First-principles data

With r2SCAN+rVV10, we obtain for C₁₀H₁₇Cl₅ORuS₂ (P-1) an energy above the ground-state hull of 115 meV per atom, a cohesive energy E_c of 4.17 eV per atom and a ρ_calc of 1.97 g/cc.
Calculations on LiV₂O₅ (Cmc2₁) with r2SCAN+U yield an energy above the ground-state hull of 50 meV per atom and a ρ_calc of 3.13 g/cc.
Calculations on Ca2(Cl2)(SO4)2 (C2/m) with DFT (r2SCAN) yield an energy above the ground-state hull of 78 meV per atom, a cohesive energy E_c of 4.52 eV per atom and a ρ_calc of 2.57 g/cc.
With r2SCAN+rVV10, we obtain for RbPbCuS₂ (P2/c) an energy above the ground-state hull of 54 meV per atom, a cohesive energy E_c of 3.57 eV per atom, a ρ_calc of 4.89 g/cc and a formation energy per atom including spin-orbit coupling of -0.690 eV per atom.